According to HSE06 hybrid DFT, monoclinic Ag2CdGeTe2Se2 (C2, no. 5) (temperature: 300) has a κ_L along the highest-κ_L direction (BTE, HSE06, 300 K) of 1.04 W m-1 K-1, a HSE06-BTE average κ_lat at room temperature with no isotope scattering of 0.96 W m-1 K-1, a four-phonon scattering rate normalized to the total rate for heat-carrying phonons at room temperature (BTE at the HSE06 level) of 24.6 %, a cutoff MFP giving half of the total lattice thermal conductivity at room temperature by the BTE with the HSE06 hybrid functional of 50.8 nm, an a-axis lattice thermal conductivity at room temperature (BTE, HSE06) of 0.89 W m-1 K-1 and a lattice thermal conductivity κ_b at room temperature from HSE06 BTE calculations of 0.98 W m-1 K-1. At the HSE06+D3(BJ) level, a sheet of ScSbS3 (P21/m) (2 layers) shows a calculated electronic band gap of 1.4 eV. At the r2SCAN+rVV10 level, rhombohedral ordered GeTe0.875Se0.125 (R3m, no. 160) shows a shear modulus of 27.5 GPa, an elastic modulus of 66.1 GPa, a transverse contraction ratio of 0.20, a mass density of 6.02 g cm⁻³, a bulk modulus of elasticity of 33.2 GPa and an A_U of 2.7. According to r2SCAN meta-GGA, orthorhombic LaNiSi3 (Cmmm, no. 65) has a density of states at the Fermi energy of 0.27 per eV per atom. According to RPA+ on HSE06's orbitals, F diffusing interstitially in ordered Si0.5Ge0.5 (ordered zinc-blende, charge state +1) (remark: At the lowest form or the saddle a carrier is only weakly bound, and spreads over much of the supercell; The program warned of gap_may_close; not checked against measurements) has an E_mig for diffusion in three dimensions of 1.25 eV. According to r2SCAN meta-GGA, rhombohedral Ga6AlAsSb6 (R3m, no. 160) (-2% biaxial strain parallel to (0001)) has a N(E) within ~0.4 eV of E_F of 0.035 states/eV per atom, an energy relative to the unstrained structure of 9.557 meV atom⁻¹ and a mean in-plane stress (negative in compression) of -2.754 GPa. According to r2SCAN meta-GGA, triclinic Na3LiH4S4 (P1, no. 1) has a lowest zone-centre optic mode frequency (negative when imaginary) of 65.69 cm^-1, an orientationally averaged electronic relative permittivity ε_r,∞ of 2.587 and a static refractive index n(0) averaged over directions of 1.608. According to r2SCAN meta-GGA, Ca3Ga2Ge2 (Immm) has a ⟨q_Bader⟩(Ca) of 1.37 e, a ⟨q_Bader⟩(Ga) of -0.57 e and a ⟨q_Bader⟩(Ge) of -1.48 e. According to r2SCAN+rVV10, trigonal Rb2CuRhBr6 (P-3m1, no. 164) has a hole eff. mass (ab plane) of 6.6 m₀ and a hole effective mass along c of 33 m₀. At the r2SCAN meta-GGA level, Ni3Rh2Te8 (C2/m) shows a formation energy from the elements of -0.3 eV atom⁻¹. At the r2SCAN meta-GGA level, monoclinic Mg2Mn2S3Se (Cm, no. 8) (uniaxially strained by +3% along [001], zero transverse strain) shows a magnetization M of 0.0 μB/atom. At the r2SCAN+rVV10 level, Cs2RbInCl6 (Pmmn) shows a calculated minimum direct energy gap of 4.34 eV.